{"compound": "orthorhombic NiGe", "space_group": "Pnma", "method": "DFT (PBEsol)", "unit cell volume (8 atoms) [Å³]": 105.0}
{"compound": "ScPd₆Sb", "space_group": "P4/mmm", "method": "DFT (PBEsol)", "conventional cell volume [Å³]": 124.3, "number of formula units Z": 1, "volume per atom [Å³]": 15.54}
{"compound": "Sr₈PtAu", "space_group": "C2/m", "method": "r²SCAN+SOC", "volume of the unit cell [Å³]": 950.5, "number of formula units Z": 2}
{"compound": "HPbOI", "space_group": "C2/m", "method": "DFT-LDA", "unit cell volume (16 atoms) [Å³]": 324.0}